DFT results

1. Hf₄WZn₃ in P4/mmm: r²SCAN energy above hull 45 meV/atom, cohesive energy 4.91 eV/atom, states at Fermi level 0.45 per eV per atom, unenhanced Sommerfeld coefficient 8.40 mJ/(mol K²), density 12.61 g/cm³, formation energy with spin-orbit coupling -0.174 eV/atom
2. SrAu6Al in P4/mmm: r²SCAN energy above hull 57 meV/atom, cohesive energy 3.66 eV/atom, states at Fermi level 0.42 per eV per atom, unenhanced Sommerfeld coefficient 7.92 mJ/(mol K²), density 12.86 g/cm³, formation energy with spin-orbit coupling -0.419 eV/atom
3. CrTa₂O₆ in P4₂/mnm: r2SCAN+U energy above hull 27 meV/atom, states at Fermi level 0.21 per eV per atom, unenhanced Sommerfeld coefficient 4.50 mJ/(mol K²), density 8.30 g/cm³, formation energy with spin-orbit coupling -2.905 eV/atom
4. NaAcCu₂Sb₂ in P-3m1: r2SCAN+rVV10 energy above hull 26 meV/atom, cohesive energy 3.76 eV/atom, states at Fermi level 0.10 per eV per atom, unenhanced Sommerfeld coefficient 1.44 mJ/(mol K²), density 7.04 g/cm³, formation energy with spin-orbit coupling -0.623 eV/atom
5. La₃AgN₃ in P4/mmm: r²SCAN energy above hull 101 meV/atom, cohesive energy 5.36 eV/atom, states at Fermi level 0.32 per eV per atom, unenhanced Sommerfeld coefficient 5.18 mJ/(mol K²), density 7.23 g/cm³
6. VFe₂AlB₄ in Pmmm: r²SCAN energy above hull 3 meV/atom, cohesive energy 5.78 eV/atom, states at Fermi level 0.21 per eV per atom, unenhanced Sommerfeld coefficient 4.00 mJ/(mol K²), density 5.63 g/cm³
7. Sc2Co5P3 in Cmc21: r²SCAN energy above hull 112 meV/atom, cohesive energy 4.94 eV/atom, states at Fermi level 0.44 per eV per atom, unenhanced Sommerfeld coefficient 10.3 mJ/(mol K²), density 6.45 g/cm³
8. ordered Mg₂In₂.₅Ga₀.₅ in P-1: r²SCAN energy above hull 40 meV/atom, cohesive energy 2.26 eV/atom, states at Fermi level 0.37 per eV per atom, unenhanced Sommerfeld coefficient 4.30 mJ/(mol K²), density 5.46 g/cm³
9. Hf₂TaAg in P4/mmm: r²SCAN energy above hull 101 meV/atom, cohesive energy 5.87 eV/atom, states at Fermi level 0.64 per eV per atom, unenhanced Sommerfeld coefficient 6.04 mJ/(mol K²), density 13.47 g/cm³, formation energy with spin-orbit coupling 0.016 eV/atom
10. Pd₂AgZn₅ in I4/mmm: r²SCAN energy above hull 60 meV/atom, cohesive energy 2.60 eV/atom, states at Fermi level 0.27 per eV per atom, unenhanced Sommerfeld coefficient 5.12 mJ/(mol K²), density 9.32 g/cm³
11. Mn₃RhIr₁₂ in P4/mmm: r²SCAN energy above hull 24 meV/atom, cohesive energy 6.46 eV/atom, states at Fermi level 0.85 per eV per atom, unenhanced Sommerfeld coefficient 32.0 mJ/(mol K²), density 19.13 g/cm³, formation energy with spin-orbit coupling -0.181 eV/atom
12. CeIrPtSi₂ in P4/nmm: r²SCAN energy above hull 0.0 meV/atom, cohesive energy 6.41 eV/atom, states at Fermi level 0.44 per eV per atom, unenhanced Sommerfeld coefficient 5.15 mJ/(mol K²), density 11.16 g/cm³, formation energy with spin-orbit coupling -1.179 eV/atom